First-principles data

We ran SevenNet-l3i5 (machine-learned potential) on HfZrMn2Si2 in #189 and found that its unit cell volume is 274.5 Å³ and its number of formula units Z is 3.
We ran GGA-PBE on B2 HfRu in #221 and found that its cell volume V is 34.35 Å³ and its number of atoms in the cell is 2.
We ran r2SCAN+rVV10 on C15 GdMn2 and found that its unit cell volume is 483.1 Å³, its number of atoms in the cell is 24 and its volume per atom is 20.13 Å³.
We ran r²SCAN on carbon in #227 and found that its volume of the conventional unit cell (8 atoms) is 45.12 Å³.
We ran r2SCAN+rVV10 on bismuth oxytelluride in #139 and found that its unit cell volume is 200.3 Å³ and its number of formula units Z is 2.
We ran r2SCAN+rVV10 on 2H-NbS2 in P63/mmc and found that its volume of the conventional unit cell is 117.3 Å³ and its number of atoms in the cell is 6.
When PaV2Si2C in #123 is calculated with GGA-PBEsol, the unit cell volume is 83.94 Å³, the number of atoms in the cell is 6 and the volume per atom is 13.99 Å³.
When SrCrIn5 in #123 is calculated with r²SCAN, the conventional cell volume is 181.2 Å³, the number of atoms in the cell is 7 and the volume per atom is 25.89 Å³.
When NbCoNiAl in #216 is calculated with r²SCAN, the conventional cell volume is 212.0 Å³ and the number of atoms in the cell is 16.
We ran DFT-LDA on RbBrCl2 in #166 and found that its unit cell volume (hexagonal axes) is 326.4 Å³ and its number of formula units Z is 3.
We ran rigid-ion Morse (force field) on TiSiO4 in C2 and found that its unit-cell volume (Z = 4) is 480.1 Å³ and its volume per atom is 20.01 Å³.
We ran SevenNet-l3i5 (machine-learned potential) on SbTe in #225 and found that its volume of the unit cell is 254.5 Å³ and its number of atoms in the cell is 8.
We ran r²SCAN on HoIn in #221 and found that its cell volume V is 51.60 Å³ and its number of atoms in the cell is 2.
When CaMgSn2O6 in Imm2 is calculated with MACE-MPA-0+D3(BJ) (machine-learned potential), the unit cell volume is 242.0 Å³, the number of formula units Z is 2 and the volume per atom is 12.10 Å³.
We ran r²SCAN on TcRu3 in #187 and found that its volume of the unit cell (4 atoms) is 54.60 Å³.
When TaCu in #123 is calculated with GGA-PBEsol, the cell volume (2 atoms) is 29.10 Å³ and the volume per atom is 14.55 Å³.